orthorhombic Cu₄SrF₁₂ (Immm) / r2SCAN+U / cell volume V (Z = 2) 443.7 Å³
CrIr2Rh (I4/mmm) / PET-OMat-S (machine-learned potential) / cell volume 110.1 Å³ / number of formula units Z 2 / volume per atom 13.76 Å³
RuIrPtNi (Pmmm) / SevenNet-0 (machine-learned potential) / volume of the unit cell 55.25 Å³ / number of formula units Z 1
cubic SnMg₂₃Y₆ (Fm3̄m) / r2SCAN meta-GGA / conventional cell volume 2960 Å³ / number of atoms in the cell 120